According to r²SCAN, Li2CuW2O8 [P-1] has a cv at 298 K of 0.415 J/g·K.
According to r²SCAN, KClF6 [R-3] has a cv at 298 K of 0.909 J/g·K.
According to r²SCAN, scheelite zirconium germanate has a cv at 298 K of 0.468 J/g·K.
According to r2SCAN+rVV10, zirconium disulfide (ZrS2) [R-3m] has a cv at 298 K of 0.434 J/g·K.